1. WTiSi2 (space group P4mm): PET-OMAD-S (machine-learned potential) unit cell volume (Z = 1) 56.82 Å³
2. Mo2Ru2NiSi4 (space group P3m1): PBEsol unit cell volume 134.6 Å³, number of formula units Z 1
3. Ga2AlPAs2 (space group Imm2): MACE-MPA-0+D3(BJ) (machine-learned potential) unit cell volume (Z = 2) 262.8 Å³
4. PbSnSSe (space group P4/mmm): PBE unit cell volume 110.3 Å³, number of atoms in the cell 4, volume per atom 27.57 Å³
5. Ti3Cu4Ga2 (space group P-62m): r2SCAN+SOC unit cell volume 126.9 Å³, number of formula units Z 1
6. Li5B3C11F2 (space group P3): HSE06 unit cell volume 256.4 Å³, number of atoms in the cell 21, volume per atom 12.21 Å³
7. TaRuP (space group Pnma): r2SCAN unit cell volume (12 atoms) 167.8 Å³
8. chalcopyrite MgSiN2: r2SCAN unit cell volume (Z = 4) 168.6 Å³
9. SrWON2 (space group Pmc2_1): r2SCAN unit cell volume (Z = 2) 129.7 Å³
10. Ca6ZrO8 (space group Fm-3m): PBEsol unit cell volume 857.9 Å³, number of formula units Z 4
11. In3Al2P4Sb (space group R3m): SevenNet-l3i5 (machine-learned potential) unit cell volume (hexagonal axes) 779.0 Å³, number of formula units Z 3
12. HfNbPd (space group P4/nmm): PET-OMat-S (machine-learned potential) unit cell volume 110.2 Å³, number of atoms in the cell 6, volume per atom 18.36 Å³
13. LaAuSn (space group P6_3/mmc): r2SCAN unit cell volume 161.5 Å³, number of atoms in the cell 6
14. Pb3BiV3O12 (space group Cc): rVV10 unit cell volume 1280 Å³, number of formula units Z 4, volume per atom 16.84 Å³
15. LaNbO4 (space group F-43m): PBEsol unit cell volume 847.0 Å³, number of atoms in the cell 24
16. AlSiCN (space group Pmn21): r2SCAN unit cell volume 249.1 Å³, number of formula units Z 6
17. Th2SnGeTe2 (space group Pmm2): r2SCAN unit cell volume 344.3 Å³, number of formula units Z 2
18. La2FeAlO6 (space group R32): r2SCAN unit cell volume (hexagonal axes, 60 atoms) 691.2 Å³
19. LuYAl2O6 (space group Fm-3m): PBEsol unit cell volume 391.5 Å³, number of formula units Z 4
20. LaYCl6 (space group P-6): vdW-DF-cx unit cell volume (Z = 1) 196.7 Å³
21. CuAgCdSiS2Te2 (space group C2): HSE06 unit cell volume 403.0 Å³, number of atoms in the cell 16
22. Na2TiF6 (space group P-31m): r2SCAN unit cell volume 114.7 Å³, number of formula units Z 1, volume per atom 12.74 Å³
23. InGaSbBi (space group I2_12_12_1): PBEsol unit cell volume 526.3 Å³, number of atoms in the cell 16, volume per atom 32.89 Å³
24. Cu2IrO5 (space group P2_1/c): r2SCAN unit cell volume 328.0 Å³, number of formula units Z 4